PBEsol+DMFT at 600 K, paramagnetic predicts that monoclinic SrNi2O4 (P21/m) has a max. local √⟨m_z²⟩ (DMFT) of 1.37 Bohr magnetons, a maximum single-axis long-lived local moment of the paramagnetic phase from DMFT of 1.00 Bohr magnetons and a PM-phase electronic gap within DMFT of 0.0 eV.